DFT results

Compound & Symmetry & Method & Result \\
\hline
monoclinic Br6 Cr1 In2 Tl1 & P2₁/c, #14 & r2SCAN+U+rVV10 & Cr spin moment magnitude (with SOC) 2.93 μ_B; total ms (with SOC) 3.00 μB per formula unit \\
tetragonal As4 Co1 Ir3 La2 & P4̄m2, #115 & DFT (r2SCAN) & Co spin moment magnitude (with SOC) 1.52 μ_B \\
monoclinic O4 Ta1 V1 & P2/c, #13 & r2SCAN+U & V spin moment magnitude (with SOC) 1.53 μ_B \\
tetragonal Ir2 Mn1 Ta1 & P4/mmm, #123 & DFT (r2SCAN) & Mn spin moment magnitude (with SOC) 3.45 μ_B \\
orthorhombic Fe1 Ir1 Ni1 Ti1 & Pmmm, #47 & DFT (r2SCAN) & Ti spin moment magnitude (with SOC) 0.43 μ_B; Fe spin moment magnitude (with SOC) 2.76 μ_B; Ni spin moment magnitude (with SOC) 0.34 μ_B; Ir spin moment magnitude (with SOC) 0.25 μ_B; total ms (with SOC) 2.65 μB per formula unit \\
monoclinic Br1 Cl1 Cu1 O2 Pb2 & Cm, #8 & r2SCAN+rVV10 & Cu spin moment magnitude (with SOC) 0.59 μ_B \\
trigonal O8 Rb1 S2 Sn1 & P3̄, #147 & DFT (r2SCAN) & Sn spin moment magnitude (with SOC) 0.23 μ_B; total ms (with SOC) 1.00 μB per formula unit \\
monoclinic Ag5 Ce1 Ra2 S6 & C2/m, #12 & DFT (r2SCAN) & Ce spin moment magnitude (with SOC) 1.00 μ_B \\
tetragonal Mn2 Ta1 Ti3 & P4/mmm, #123 & DFT (r2SCAN) & Mn spin moment magnitude (with SOC) 1.36 μ_B; total ms (with SOC) 1.01 μB per formula unit \\
tetragonal Co1 Pt2 Zn1 & I4/mmm, #139 & DFT (r2SCAN) & Co spin moment magnitude (with SOC) 2.11 μ_B; Pt spin moment magnitude (with SOC) 0.18 μ_B; total ms (with SOC) 2.33 μB per formula unit \\
orthorhombic Li1 Pa1 S3 Tl1 & Cmcm, #63 & DFT (r2SCAN) & Pa spin moment magnitude (with SOC) 0.84 μ_B \\
rhombohedral F6 K2 Rb1 U1 & R3, #146 & r2SCAN+U & U spin moment magnitude (with SOC) 2.36 μ_B; total ms (with SOC) 2.90 μB per formula unit \\
monoclinic Ce1 Cl6 Cs1 Tl2 & P2₁/c, #14 & r2SCAN+U & Ce spin moment magnitude (with SOC) 0.98 μ_B; total ms (with SOC) 0.99 μB per formula unit \\
NiAm6Si2S14 & P3 & DFT (r2SCAN) & Ni spin moment magnitude (with SOC) 1.37 μ_B; Am spin moment magnitude (with SOC) 5.64 μ_B; total ms (with SOC) 33.04 μB per formula unit \\
monoclinic Br8 Cs1 H2 Re1 & C2/m, #12 & r2SCAN+rVV10 & Re spin moment magnitude (with SOC) 1.36 μ_B; total ms (with SOC) 1.95 μB per formula unit \\
VFe3Ir12 & P4/mmm & DFT (r2SCAN) & Fe spin moment magnitude (with SOC) 3.24 μ_B \\